Simulation summary

| Compound | Space group | System | Method | Remark | Result |
|---|---|---|---|---|---|
| MgTiNiRh | F-43m | - | DFT (r2SCAN) | - | elastic modulus c11 151 GPa; elastic modulus c12 155 GPa; elastic modulus c44 75.5 GPa |
| YHf4Co5 | P4/mmm | - | DFT (r2SCAN) | - | cell parameter a 3.199 Å; c 16.14 Å; density ρ 11.03 g/cm³; mean nearest-neighbour (NN) spacing 2.733 Å; shortest interatomic contact 2.664 Å |
| Pd6GaAl5 | Immm | - | DFT (r2SCAN) | - | average atomic basin volume of palladium from Bader analysis 20.9 Å³; average atomic basin volume of gallium from Bader analysis 12.3 Å³; average atomic basin volume of aluminum from Bader analysis 6.6 Å³ |
| Ca3TcO6 | R-3 | - | DFT (r2SCAN) | - | average atomic basin volume of calcium from Bader analysis 12.0 Å³; average atomic basin volume of technetium from Bader analysis 9.0 Å³; average atomic basin volume of oxygen from Bader analysis 15.4 Å³ |
| kieserite-type MgSeO4·H2O | - | T = 300 K | DFT (r2SCAN) | - | cubic force at classical thermal amplitudes (% of harmonic) 17 |
| Lu6Ge4O17 | P2/c | (10-2) surface, terminated by O over a half-occupied layer of O and Lu, from the bulk band edges | DFT (r2SCAN) | - | conduction band minimum below the vacuum level 2.81 eV |
| ZrTiO4 | P2/c | temperature: 300 | Boltzmann equation in PET-MAD, on a structure that the potential relaxed and DFT didn't | - | relative weight of the Wigner coherence term in κ_lat at 300 K (BTE with an ML interatomic potential) 11.36 %; Γ_4ph/Γ_total of heat-carrying modes (300 K, BTE, ML potential) 3.4 %; MLIP-BTE mean free path Λ50 at 50% thermal conductivity accumulation at 300 K 8.1 nm; lattice thermal conductivity along the a axis at 300 K from the Boltzmann transport equation with a machine learning interatomic potential 5.94 W/m·K; lattice thermal conductivity κb at 300 K from BTE calculations with an ML potential 3.89 W/m·K; phonon thermal conductivity along the c axis at 300 K from the BTE with an ML potential 7.05 W/m·K |
| K3CeBr6 | P2_1/c | - | r2SCAN+U | - | Ce local moment 1.01 μB |
| Pd8AgZn2 | C2/m | - | DFT (r2SCAN) | - | interband contribution to ε2 at 3 eV 11; interband contribution to ε2 at 5 eV 5.3 |
| InGaSb (In fraction 0.125)/InAlSb (In fraction 0.1875) interface (substrate: InAs0.5625Sb0.4375(001)) | - | - | HSE06 + SOC | - | conduction band offset ΔEc (positive if lower in In0.125Ga0.875Sb) 0.800 eV; valence band offset ΔEv (positive if lower in In0.1875Al0.8125Sb) 0.433 eV; calculated band gap Eg of In0.125Ga0.875Sb 0.166 eV; calculated band gap Eg of In0.1875Al0.8125Sb 1.400 eV |
| CuMgGe2O6 | C2/c | - | DFT (r2SCAN) | - | energy above the convex hull 34 meV per atom; energy of cohesion 4.88 eV per atom; density ρ 4.96 g/cm³ |
| Co4CuRhAl2 | Cmmm | - | rMS-RPBEl | doubtful: it includes the strain energy of another functional's geometry | formation energy per atom -0.22 eV per atom |